Calculated properties

- Ca3SbBr3 (#221): r2SCAN+rVV10 shifted to the HSE06 gap direct-transition absorption coefficient α(589 nm) 0.00 per μm, ideal solar cell efficiency η (thickness L = 0.5 μm, direct absorption) 13.2 %
- BaBi2O4 (#12): r2SCAN+U net spin moment 0.00 μB/atom
- Pt3B (#17): r2SCAN elastic constant C44 34.4 GPa, elastic constant C55 161 GPa, elastic constant C66 43.6 GPa
- KNa2UF6 (R3): r2SCAN+U shifted to the HSE06 gap calculated onset energy in excess of the band gap E_g 1.38 eV, threshold energy for direct absorption of 10 per micrometer 4.16 eV, direct-transition absorption coefficient α(589 nm) 0.00 per μm, ideal solar cell efficiency η (thickness L = 0.5 μm, direct absorption) 4.2 %
- Ag2HfF6 (#189), p-type conduction: r2SCAN + spin-orbit coupling (remark: The holes are so heavy that they may hop rather than move in bands, which the calculation assumes) thermopower at 600 K for a doping level of 1e+18 cm⁻³ 867 uV/K, thermopower at 600 K for a doping level of 1e+19 cm⁻³ 668 uV/K, thermopower at 600 K for a doping level of 1e+20 cm⁻³ 470 uV/K, thermopower at 600 K for a doping level of 1e+21 cm⁻³ 276 uV/K
- Sr2FeOsO6 (Fm-3m): r2SCAN+U number of electrons in occupied 3d states per Fe atom 5.7, mean energy of the filled iron 3d states measured from the valence band edge -6.94 eV, number of electrons in occupied 5d states per Os atom 5.3, mean energy of the filled osmium 5d states measured from the valence band edge -5.06 eV, number of electrons in occupied 2p states per O atom 5.1, mean energy of the filled oxygen 2p states measured from the valence band edge -4.13 eV
- Tl3Sc3US8 (#166): r2SCAN+rVV10 EFG tensor eigenvalue V_zz for Tl -8.47 ×10²¹ V/m², EFG asymmetry parameter η at the Tl site 0.07, EFG tensor eigenvalue V_zz for Sc 0.55 ×10²¹ V/m², EFG asymmetry parameter η at the Sc site 0.65, magnitude of the Sc quadrupole coupling constant 2.92 MHz, highest NQR transition frequency for Sc 0.599 MHz
- VWGe2Si2 (#12): PBEsol lowest zone-centre optic mode frequency (negative when imaginary) 164.6 cm^-1, EPC constant λ 0.193, electronic MFP λ_e (T = 300 K) 11.04 nm
- Pd2SnP (Pnma): r2SCAN resistivity–mean free path product along the worst axis 37.9 ×10⁻¹⁶ Ω m²
- Cr2GeO5 (#63): r2SCAN+U calculated density 4.95 g/cm3, energy relative to the most stable decomposition products 91 meV per atom
- Te2Se (P63mc), Cl on Se's site: r2SCAN+rVV10 with HSE06 band edges charge-state transition level (1+/0) referenced to the VBM 0.80 eV, charge-state transition level (1+/0) under the CBM 0.00 eV
- CaSbF5 (P21/c): r2SCAN static relative permittivity 10.8